crystal & symmetry & functional & result & experiment \\
\hline
β-digallium triselenide (Ga2Se3) & Cc, #9 & r2SCAN & molar heat capacity at constant volume at 50 K 43.0 J/(mol K); molar heat capacity at constant volume at 100 K 81.5 J/(mol K); molar heat capacity at constant volume at 200 K 110.0 J/(mol K); molar heat capacity at constant volume at 298 K 117.5 J/(mol K); molar heat capacity at constant volume at 600 K 123.0 J/(mol K); molar heat capacity at constant volume at 1000 K 124.0 J/(mol K) & Ga2Se3 (phase not stated): heat capacity = 27.786 cal/(mol K) (298 K) \\
Fe3PtP8 & P2/m & r2SCAN & energy above the hull (EAH) 91 meV atom⁻¹; E$_{coh}$ per atom 4.33 eV per atom; DOS at E$_F$ 0.14 per eV per atom; band value of the electronic specific heat coefficient 3.8 mJ/(mol K²); theoretical density 6.24 g/cm^3; formation enthalpy with spin-orbit coupling -0.432 eV per atom & - \\
BaNi$_2$Cd & R-3m, #166 & PBEsol+DMFT & Sommerfeld parameter γ 8.068 mJ/(mol K²) & - \\
Ti$_4$FeRu$_5$ & P4/mmm, #123 & r2SCAN & energy above the hull (EAH) 8 meV atom⁻¹; E$_{coh}$ per atom 6.15 eV per atom; DOS at E$_F$ 0.27 per eV per atom; band value of the electronic specific heat coefficient 6.4 mJ/(mol K²); theoretical density 8.80 g/cm^3 & - \\
FeCoRhGa & F-43m, #216 & r2SCAN & energy above the hull (EAH) 68 meV atom⁻¹; E$_{coh}$ per atom 4.82 eV per atom; DOS at E$_F$ 0.19 per eV per atom; band value of the electronic specific heat coefficient 1.80 mJ/(mol K²); theoretical density 9.47 g/cm^3 & - \\
EuVSi2O7 & C2 & r2SCAN+U & energy above the hull (EAH) 63 meV atom⁻¹; DOS at E$_F$ 0.25 per eV per atom; band value of the electronic specific heat coefficient 6.6 mJ/(mol K²); theoretical density 4.78 g/cm^3 & - \\
SrCu4As2 & R-3m & r2SCAN & energy above the hull (EAH) 28 meV atom⁻¹; E$_{coh}$ per atom 3.71 eV per atom; DOS at E$_F$ 0.21 per eV per atom; band value of the electronic specific heat coefficient 3.50 mJ/(mol K²); theoretical density 6.93 g/cm^3 & - \\
MgNi & P4/mmm, #123 & PBEsol+DMFT & Sommerfeld parameter γ 3.116 mJ/(mol K²) & - \\